DFT results

1. C40 tungsten disilicide, carbon substitutional on silicon, in the growth that favours it most: r2SCAN with HSE06 band edges defect formation energy with EF halfway between the VBM and CBM 4.05 eV
2. Mg2SiO4 (space group P-3m1), Mg on Si's site, in the growth that favours it most: r2SCAN with HSE06 band edges (remark: further charges may be stable) defect formation energy with EF halfway between the VBM and CBM 2.55 eV
3. BaZnSnS₄ (space group Fdd2, #43), hydrogen at an interstitial site, in the growth that favours it most: r2SCAN+rVV10 with HSE06 band edges defect formation energy with EF halfway between the VBM and CBM 1.21 eV
4. Ca₂HfZrO₆ (space group P2₁/c, #14), calcium antisite on the zirconium site, in the growth that favours it most: r2SCAN with HSE06 band edges (remark: further charges may be stable) defect formation energy with EF halfway between the VBM and CBM 0.34 eV
5. Al2SiO5 (space group Pnnm), interstitial Al, in the growth that favours it most: r2SCAN with HSE06 band edges (remark: further charges may be stable) defect formation energy with EF halfway between the VBM and CBM 3.18 eV
6. chalcopyrite InAlAs₂ (space group I4̄2d, #122), arsenic interstitial, in the growth that favours it most: r2SCAN+rVV10 with HSE06 band edges (remark: further charges may be stable) defect formation energy with EF halfway between the VBM and CBM 3.16 eV
7. 2H-tungsten diselenide, chromium at an interstitial site, in the growth that favours it most: r2SCAN+rVV10 with HSE06 band edges (remark: further charges may be stable) defect formation energy with EF halfway between the VBM and CBM 2.65 eV
8. BiSbTe₃ (space group R3m, #160), bismuth antisite on the antimony site, in the growth that favours it most: r2SCAN+rVV10 with HSE06 band edges defect formation energy with EF halfway between the VBM and CBM -0.02 eV
9. BiSnSbO₆ (space group P312, #149), nitrogen substitutional on oxygen, in the growth that favours it most: r2SCAN with HSE06 band edges defect formation energy with EF halfway between the VBM and CBM 2.80 eV
10. palladium(II) selenide (space group P4₂/mbc, #135), hydrogen at an interstitial site, in the growth that favours it most: r2SCAN with HSE06 band edges defect formation energy with EF halfway between the VBM and CBM 0.46 eV
11. Al₄SnO₇ (space group Pmn2₁, #31), indium substitutional on tin, in the growth that favours it most: r2SCAN with HSE06 band edges defect formation energy with EF halfway between the VBM and CBM 1.14 eV
12. silver zinc tin sulfide (space group I4̄, #82), hydrogen at an interstitial site, in the growth that favours it most: r2SCAN with HSE06 band edges defect formation energy with EF halfway between the VBM and CBM 1.20 eV
13. Ca₃AlN₃ (space group P2₁/c, #14), carbon substitutional on nitrogen, site 4e at 0.26 0.62 0.53, in the growth that favours it most: r2SCAN with HSE06 band edges defect formation energy with EF halfway between the VBM and CBM 2.47 eV
14. perovskite YGaO₃, silicon substitutional on gallium, in the growth that favours it most: r2SCAN with HSE06 band edges defect formation energy with EF halfway between the VBM and CBM 0.38 eV
15. bismuth orthoborate (space group P2₁/c, #14), europium substitutional on bismuth, in the growth that favours it most: r2SCAN with HSE06 band edges defect formation energy with EF halfway between the VBM and CBM 0.53 eV
16. strontium metasilicate (space group Pm3̄m, #221), lithium substitutional on strontium, in the growth that favours it most: r2SCAN with HSE06 band edges (remark: further charges may be stable) defect formation energy with EF halfway between the VBM and CBM 0.36 eV
17. MgGa2SiAs4 (space group I-42m), Mg on Ga's site, in the growth that favours it most: r2SCAN with HSE06 band edges defect formation energy with EF halfway between the VBM and CBM 0.25 eV
18. TeO3 (space group R-3c), Cl on O's site, in equilibrium with the phases into which the crystal would decompose: r2SCAN with HSE06 band edges (remark: further charges may be stable) defect formation energy with EF halfway between the VBM and CBM 2.53 eV
19. Ag₂HgSnTe₂S₂ (space group C2, #5), vacancy on the silver sublattice, in the growth that favours it most: r2SCAN+rVV10 with HSE06 band edges defect formation energy with EF halfway between the VBM and CBM 0.40 eV
20. gallium arsenide, bismuth substitutional on gallium, in the growth that favours it most: r2SCAN with HSE06 band edges (remark: further charges may be stable) defect formation energy with EF halfway between the VBM and CBM 1.75 eV
21. BaMgBiF (space group P4/nmm, #129), neodymium substitutional on barium, in the growth that favours it most: r2SCAN+rVV10 with HSE06 band edges defect formation energy with EF halfway between the VBM and CBM 0.43 eV
22. SrCa₃Hf₄O₁₂ (space group Pm, #6), lanthanum substitutional on strontium, in the growth that favours it most: r2SCAN with HSE06 band edges (remark: further charges may be stable) defect formation energy with EF halfway between the VBM and CBM -1.83 eV
23. Li₂In₂SiSe₆ (space group Cc, #9), vacancy on the silicon sublattice, in the growth that favours it most: r2SCAN+rVV10 with HSE06 band edges (remark: further charges may be stable) defect formation energy with EF halfway between the VBM and CBM 1.55 eV
24. lithium oxide (space group Pnma, #62), vacancy on the lithium sublattice, site 4c at 0.01 0.25 0.16, in the growth that favours it most: r2SCAN with HSE06 band edges (remark: further charges may be stable) defect formation energy with EF halfway between the VBM and CBM -1.65 eV
25. ScSbSe₃ (space group P2₁/m, #11), scandium antisite on the antimony site, in the growth that favours it most: r2SCAN+rVV10 with HSE06 band edges defect formation energy with EF halfway between the VBM and CBM 0.23 eV
26. orthorhombic Sb2Se3 (space group Pnma), H on Se's site, site 4c at 0.37 0.25 0.55, in the growth that favours it most: r2SCAN+rVV10 with HSE06 band edges (remark: further charges may be stable) defect formation energy with EF halfway between the VBM and CBM 1.55 eV
27. Li2ScIO6 (space group R3), N on O's site, site 9b at 0.01 0.38 0.45, in equilibrium with the phases into which the crystal would decompose: r2SCAN with HSE06 band edges defect formation energy with EF halfway between the VBM and CBM 5.57 eV
28. silicon diselenide (space group P2₁/c, #14), boron substitutional on silicon, site 4e at 0.16 0.15 0.28, in the growth that favours it most: r2SCAN+rVV10 with HSE06 band edges (remark: further charges may be stable) defect formation energy with EF halfway between the VBM and CBM 0.15 eV
29. CaAgSbTe₃ (space group P2₁/m, #11), tin substitutional on antimony, in the growth that favours it most: r2SCAN+rVV10 with HSE06 band edges defect formation energy with EF halfway between the VBM and CBM -0.05 eV
30. Bi₂W₂O₉ (space group Pbcn, #60), chlorine substitutional on oxygen, site 8d at 0.09 0.47 0.99, in the growth that favours it most: r2SCAN with HSE06 band edges defect formation energy with EF halfway between the VBM and CBM 1.18 eV
31. Ca3AsN (space group Pnma), La on Ca's site, site 4c at 0.01 0.25 0.04, in the growth that favours it most: r2SCAN with HSE06 band edges (remark: further charges may be stable) defect formation energy with EF halfway between the VBM and CBM -0.30 eV
32. In₃(PO₄)₂ (space group I4̄3d, #220), hydrogen at an interstitial site, in the growth that favours it most: r2SCAN with HSE06 band edges defect formation energy with EF halfway between the VBM and CBM 1.03 eV